- Sc4Te3Se in Cmmm: DFT-r2SCAN energy above hull 73 meV/atom, cohesive energy 4.58 eV/atom, states at Fermi level 0.62 per eV per atom, unenhanced Sommerfeld coefficient 11.68 mJ/(mol K²), density 5.49 g/cm³, formation energy with spin-orbit coupling -1.396 eV/atom
- CuCaSeF in #129: DFT-r2SCAN vibrational entropy (50 K) 15.2 J/(mol K), vibrational entropy (100 K) 46.4 J/(mol K), vibrational entropy (200 K) 98.4 J/(mol K), vibrational entropy (298 K) 134.4 J/(mol K), vibrational entropy (600 K) 201.6 J/(mol K), vibrational entropy (1000 K) 252.0 J/(mol K)